PET-OMat-S (machine-learned potential) predicts that Fe3Sn (#194) (biaxial ε∥ = +1%, (10-10) plane) has an energy relative to the unstrained cell of 1.763 meV/atom and a mean in-plane stress, positive in tension of 1.970 GPa.

r2SCAN meta-GGA gives a (110)-oriented surface of Ge3O8Zn2 (#12) (O termination above O and Zn) an outer atoms move out from slab middle (O) of 0.14 Å.

r2SCAN meta-GGA gives BaK2O7Sb2 (#139) a mean electron effective mass of 0.41 electron masses.

SCAN predicts that B32 InLi has an isotropic shear modulus of 22.6 GPa, an isotropic Young's modulus of 56.3 GPa, an isotropic Poisson's ratio of 0.248, an elastic constant C11 of 49.8 GPa, an elastic constant C12 of 30.9 GPa and an elastic constant C13 of 30.9 GPa. Measurements on it find a C11 of 55.89 GPa (single crystal, 293 K, ultrasonic) and a C12 of 41.69 GPa (single crystal, 293 K, ultrasonic).

r2SCAN meta-GGA gives Cu2SnS3 (Cc) a bulk over shear modulus of 2.53, a longitudinal sound speed of 4.90 km/s, a transverse sound speed of 2.49 km/s, a mean sound speed of 2.79 km/s, a Debye temperature of 307 K and a minimum lattice thermal conductivity of 0.75 W/(m K). In experiments on Cu2SnS3 (phase not stated), the longitudinal speed of sound is 4.95 km/s (298 K, ultrasonic) and the Debye temperature is 214 K.

r2SCAN with HSE06 band edges gives Ti on La's site in La2TiO5 (Pnma) (site 4c at 0.1 0.25 0.22) a zero phonon line (hole capture at charge 0) of 3.72 eV, a relaxation energy (hole capture at charge 0) of 1.07 eV, a mean phonon energy (hole capture at charge 0) of 71 meV, a lower bound on the Huang Rhys factor (hole capture at charge 0) of 15.0, a classical barrier to nonradiative capture (hole capture at charge 0) of 1.65 eV and an emission peak if radiative (hole capture at charge 0) of 2.65 eV.

r2SCAN+rVV10 gives C22H24N2NiO8 (#2) an energy above hull of 151 meV/atom, a cohesive energy of 4.98 eV/atom and a density of 1.71 g/cm³.

r2SCAN meta-GGA predicts that CoCu2Ni3Sn2 (#69) (1.5 GPa) has a lowest optical phonon at the zone centre (negative if imaginary) of 73.97 cm⁻¹.

r2SCAN+rVV10 predicts that LiSeH·H2O (#12) has an energy above hull of 0.0 meV/atom, a cohesive energy of 3.28 eV/atom and a density of 2.31 g/cm³.

r2SCAN meta-GGA gives ScPd12Sn3 (P4/mmm) a states at the Fermi level of 0.18 per eV per atom.

r2SCAN+rVV10 gives PdGaF7 (Imma) a formation energy of -2.02 eV per atom.

HSE06 hybrid DFT gives Al4IrNi2Rh (#166) a formation energy of -0.93 eV per atom.

r2SCAN+rVV10 with HSE06 band edges gives cubic Rb2TeCl6(100) on a hexagonal CdSe(11-20) substrate, lattice match 2 a valence offset (film less substrate) of -0.879 eV and a conduction offset (film less substrate) of 0.739 eV.

r2SCAN with HSE06 band edges gives the ZrN/Si(111) contact (remark: this method failed its lab check) an electron barrier of 0.83 eV and a hole barrier of 0.29 eV.

r2SCAN meta-GGA gives AlFO2Sr (#143) a volume of 13.9 Å³ per atom.

HSE06 hybrid DFT predicts that TiCu2Al (Fm-3m) (+0.8% biaxial strain in the (001) plane) has a calculated band gap of 0.00 eV.

r2SCAN+rVV10 predicts that BSe3Ta (#156) has a bulk modulus of 60 GPa.

r2SCAN meta-GGA predicts that BiIn3Mg12 (#123) has a reflectance (450 nm) of 79 %, a reflectance (550 nm) of 79 %, a reflectance (633 nm) of 79 % and a reflectance (650 nm) of 79 %.

HSE06 with spin–orbit coupling gives CaZnGe (P63/mmc) a undoped Seebeck coefficient (a, 900 K) of 16 μV/K, a undoped Seebeck coefficient (c, 300 K) of -148 μV/K, a undoped Seebeck coefficient (c, 600 K) of -180 μV/K and a undoped Seebeck coefficient (c, 900 K) of -189 μV/K.

MEAM (force field) predicts that β′-AlNi2Ti has a volume of 12.2 Å³ per atom.

r2SCAN+rVV10 gives Co(0001) on Bi2O3(−101) (bismite structure) (remark: this method failed its lab check) a work of separation of 1.10 J/m², a work of adhesion (at most twice the metal's surface energy) of 1.10 J/m² and a contact angle of 125 degrees.

SevenNet-l3i5 (machine-learned potential) predicts that a neutral Ca-on-Al antisite (site 1 of 5) in Ca2AgAl7 (P4mm) (40-atom cell, from the pure elements) has a formation energy of 1.48 eV.

GW (G0W0@PBEsol) predicts that the (11-20) surface of SrLaAsS (R3m) (6.5 Å film) has a calculated smallest direct gap of 1.417 eV.

r2SCAN+rVV10 gives I41/amd HfSiO4(101) on F-43m GaP(110) a work of separation of 0.59 J/m², a shortest distance across of 2.00 Å and an interface dipole of -0.29 eV.

r2SCAN meta-GGA gives Au2RhTa (#51) a unscreened plasma energy of free electrons of 3.49 eV, a least unscreened plasma energy over polarisations of 1.46 eV, a lowest plasmon of 11.71 eV, a sunlight absorbed by an opaque piece of 42 %, a daylight through a 10 nm film of 19 % and a width of hyperbolic range of 0.00 eV.

r2SCAN+rVV10 with HSE06 band edges gives ML α-In2Se3 (octahedral In down)/NiSi2(111) (remark: the sheet didn't stay whole; this method failed a lab check: a barrier's change between two contacts, against spectra) an electron barrier of -0.368 eV and a hole barrier of 1.906 eV.

r2SCAN+rVV10 predicts that InP2S6 (R3) (at 300 K) (remark: metallic, and in good metals electrons carry most of the heat; the lattice part leaves out scattering by electrons, so may be too high) has a lattice thermal conductivity of 2.4 W/(m K), an isotopically pure lattice thermal conductivity of 2.5 W/(m K), a lattice thermal conductivity in 100 nm grains of 1.6 W/(m K), a lattice thermal diffusivity of 1.5 mm²/s, an isochoric heat capacity of 1.58 MJ/(m³ K) and a heat capacity weighted anharmonic linewidth percent of frequency of 2.3.

dielectric-dependent PBE0 predicts that amorphous In2Si2O7 on GaN (remark: a learned potential made the glass) has a calculated insulator gap of 5.195 eV.

r2SCAN+rVV10 predicts that 2H-NbS2 (#194) has a hole mass (in the ab plane) of 2.8 m_e and a hole mass (along c) of 2.7 m_e.

r2SCAN meta-GGA predicts that Au5Pd4Pt (#2) has a mean Bader basin volume (Pd) of 15.0 Å³, a mean Bader basin volume (Pt) of 17.1 Å³ and a mean Bader basin volume (Au) of 17.0 Å³.

r2SCAN meta-GGA predicts that a (110)-oriented surface of Fe2NNiPd (#123) (half a layer of Fe termination above NiPdN) has an outer atoms move out from slab middle (Fe) of -0.20 Å.

r2SCAN+rVV10 with HSE06 band edges gives I4/mmm Bi2O2Te(112) on P63mc InN(10-10) a valence offset (film less substrate) of 1.24 eV.